DFT results

With BEEF-vdW, we obtain for K2PbI4 [Imma, no. 74] a unit-cell volume (Z = 4) of 1304 Å³.
With DFT (r2SCAN), we obtain for BaCuGa3 [Cmcm, no. 63] a cell volume V (Z = 4) of 424.6 Å³.
Calculations on LiMgAlF6 [P321, no. 150] with DFT (r2SCAN) yield a unit cell volume of 268.9 Å³, a number of atoms in the cell of 27 and a volume per atom of 9.960 Å³.
Calculations on Mg6STeSe4 [C2/m, no. 12] with DFT (r2SCAN) yield a unit cell volume (Z = 2) of 501.3 Å³.
Calculations on MgHf2Ti [P4/mmm, no. 123] with hybrid DFT (HSE06) yield a cell volume V (4 atoms) of 85.38 Å³.
Calculations on Y4Ga2O [I4/mmm] with DFT (r2SCAN) yield a unit cell volume (Z = 2) of 323.0 Å³ and a volume per atom of 23.07 Å³.
With DFT-LDA, we obtain for CaCdAsBr [P-6m2] a unit cell volume of 114.0 Å³ and a number of atoms in the cell of 4.
Calculations on Ra2LuNpO6 [Fm-3m, no. 225] with DFT (r2SCAN) yield a unit cell volume (40 atoms) of 662.4 Å³ and a volume per atom of 16.56 Å³.
Calculations on geikielite (MgTiO3) [R-3, no. 148] with PET-OMAD-S (machine-learned potential) yield a unit cell volume (hexagonal axes) of 305.8 Å³ and a number of formula units Z of 6.
Calculations on Ti2Ta2Ru2Co3Ni3 [Cm] with MACE-MPA-0 (machine-learned potential) yield a cell volume V (Z = 2) of 321.5 Å³.
Calculations on Rb2NaBiF6 [Fm-3m, no. 225] with DFT (r2SCAN) yield a unit-cell volume (40 atoms) of 724.8 Å³.
Calculations on VPt7 [Fm-3m, no. 225] with DFT (r2SCAN) yield a cell volume V of 485.1 Å³, a number of formula units Z of 4 and a volume per atom of 15.16 Å³.
With DFT (r2SCAN), we obtain for Cs3MoO3Br3 [R3, no. 146] a cell volume V (hexagonal axes) of 926.9 Å³ and a number of formula units Z of 3.
Calculations on NbW2 [Cmmm] with DFT (PBEsol) yield a unit cell volume (12 atoms) of 194.2 Å³.
With DFT (PBEsol), we obtain for Y4GaN5 [Immm, no. 71] a unit cell volume of 269.5 Å³, a number of atoms in the cell of 20 and a volume per atom of 13.48 Å³.
With PET-OMat-S (machine-learned potential), we obtain for Ta3C2Si [P63/mmc] a unit cell volume (12 atoms) of 155.1 Å³.
Calculations on SrO [P4/nmm, no. 129] with PBE+D3(BJ) yield a cell volume V (Z = 2) of 67.07 Å³.
With SevenNet-0 (machine-learned potential), we obtain for CaRuO3 [Pnma, no. 62] a unit-cell volume (Z = 4) of 235.0 Å³ and a volume per atom of 11.75 Å³.
Calculations on Ta4Ir5As5 [I-4] with DFT (r2SCAN) yield a unit cell volume (Z = 2) of 533.1 Å³.
Calculations on CrCoB8 [P2/m] with DFT (r2SCAN) yield a volume of the conventional unit cell of 72.70 Å³ and a number of atoms in the cell of 10.
Calculations on Li3(SO3)(OH) [P21/m, no. 11] with r²SCAN+rVV10 yield a unit-cell volume of 180.9 Å³ and a number of atoms in the cell of 18.
Calculations on La10Ag8ZnPt [I4/mmm] with DFT (PBEsol) yield a volume of the unit cell of 1038 Å³ and a number of formula units Z of 2.
Calculations on Li7CuF8 [Fm-3m] with DFT (r2SCAN) yield a cell volume V of 547.2 Å³, a number of formula units Z of 4 and a volume per atom of 8.550 Å³.
With DFT (r2SCAN), we obtain for Mg6CuIn3 [P21/m, no. 11] a unit cell volume (Z = 2) of 440.0 Å³.